We ran r2SCAN on tetragonal Sr₄Ti₃O₁₀ [I4/mmm, tetragonal] (at 9 GPa) and found that its change in volume is -4.817 %.

When rhombohedral ordered PbSnSe₀.₂₅Te₁.₇₅ [R3m, rhombohedral] (at 6 GPa) is calculated with r2SCAN, the change in volume is -10.08 %.

We ran r2SCAN on trigonal Ga₆NP₄As [P3m1, trigonal] (at 7.5 GPa) and found that its change in volume is -6.858 %.

We ran HSE06 on rhombohedral ordered In₀.₂Al₀.₈P [R3m, rhombohedral] (at 1.5 GPa) and found that its change in volume is -1.677 %.